DFT results

Calculations on the (12-31) surface plane of praseodymium rhodium telluride (Pr3RhTe4) (P3_2) with r2SCAN+rVV10 yield a surface energy of 0.83 J/m2.
With PET-OMat-S (machine-learned potential), we obtain for velikite (SnHgCu2S4) (ε_[110] = -1%, uniaxial) a lowest optical phonon at the zone centre (negative if imaginary) of 43.81 cm⁻¹.
Calculations on tantalum disulfide (0001) grown on scandium arsenide (100) with r2SCAN+rVV10 yield a work of separation of 0.712 J/m², a shortest distance across of 2.75 Å and a contact potential of 1.70 eV.
Calculations on uranium vanadium selenide (UVSe3) (Pnma) (for T = 600 K) with r²SCAN yield a lattice thermal conductivity within one 100 nm grain (a) of 0.97 W/(m K), a lattice thermal conductivity within one 100 nm grain (b) of 0.87 W/(m K) and a lattice thermal conductivity within one 100 nm grain (c) of 0.63 W/(m K).